* Gd2Si0.25Ge0.75O5 (space group P21/c), random alloy: r²SCAN formation energy from the elements -3.2 eV/atom
* P1 Yb1 (space group No. 225): PBE+D3 formation energy from the elements -1.3 eV/atom
* In3 Mg2 Y1 (space group No. 65): r²SCAN formation energy from the elements -0.4 eV/atom
* O3 Te1 Zn4 (space group No. 121): r²SCAN formation energy from the elements -1.1 eV/atom
* In2 N3 Sc1 (space group No. 164): SCAN+rVV10 (remark: doubtful: it includes the strain energy of another functional's geometry) formation energy from the elements -0.7 eV/atom
* Ba3 Si5 (space group No. 189): r²SCAN formation energy from the elements -0.5 eV/atom
* Ag1 La1 O3 (space group No. 57): r²SCAN formation energy from the elements -2.0 eV/atom
* Al4 Au1 Fe3 (space group No. 123): r²SCAN formation energy from the elements -0.2 eV/atom
* B1 ScN, ISPIN = 1: r²SCAN formation energy from the elements -2.2 eV/atom [expt.: ScN (Fm-3m): formation enthalpy -284.5 kJ/mol (single crystal, 298 K)]
* As4 Co4 Se1 Te3 (space group No. 146): mBEEF (remark: doubtful: it includes the strain energy of another functional's geometry) formation energy from the elements -0.3 eV/atom
* Ba3WO5Cl2 (space group Cmcm): r²SCAN formation energy from the elements -3.0 eV/atom
* Au2 Pd1 Se1 (space group No. 63): GGA-PBEsol formation energy from the elements 0.0 eV/atom
* UTiNb2O10 (space group Fddd): r²SCAN formation energy from the elements -3.1 eV/atom
* Ba2 Ca1 O6 Se1 (space group No. 225): MACE-MPA-0 (machine-learned potential) formation energy from the elements -2.3 eV/atom
* ZrAu3 (space group P63/mmc): PET-MAD-S 1.6 (machine-learned potential) formation energy from the elements -0.4 eV/atom
* Co1 In1 La4 Sb1 (space group No. 63): r²SCAN formation energy from the elements -0.6 eV/atom
* Al4 As1 N2 Sb1 (space group No. 25): PET-MAD-S 1.6 (machine-learned potential) formation energy from the elements -0.5 eV/atom
* As1 Ga3 P1 Sb1 (space group No. 8): PET-OMAD-S (machine-learned potential) formation energy from the elements -0.3 eV/atom
* Ga1 Ru4 Y5 (space group No. 123): r²SCAN formation energy from the elements -0.4 eV/atom
* AgCrO4 (space group Pnma): r²SCAN+U formation energy from the elements -1.2 eV/atom
* Ba3 O9 Os1 Y2 (space group No. 164): r²SCAN formation energy from the elements -2.9 eV/atom
* Zr2InBi2 (space group P4/mbm): r²SCAN+rVV10 formation energy from the elements -0.3 eV/atom
* LaAgOSe (space group P4/nmm): LDA formation energy from the elements -2.1 eV/atom
* PbMnF6 (space group Fm-3m): r²SCAN+U formation energy from the elements -2.6 eV/atom